Simulation summary

- FeRu4Ir4 (I4/mmm): DFT-r2SCAN mean Bader charge (Fe) 0.70 e, mean Bader charge (Ru) 0.17 e, mean Bader charge (Ir) -0.34 e
- LaNi₂Si (P6₃/mmc, #194): DFT-r2SCAN mean Bader charge (La) 1.45 e, mean Bader charge (Ni) -0.62 e, mean Bader charge (Si) -0.21 e
- Pd₂ZrAl (P6₃/mmc, #194): DFT-r2SCAN mean Bader charge (Pd) -1.69 e, mean Bader charge (Zr) 1.77 e, mean Bader charge (Al) 1.61 e
- BaLaMgNbO₆ (F-43m, #216): DFT-r2SCAN mean Bader charge (Ba) 1.57 e, mean Bader charge (La) 2.19 e, mean Bader charge (Mg) 1.76 e, mean Bader charge (Nb) 2.83 e, mean Bader charge (O) -1.39 e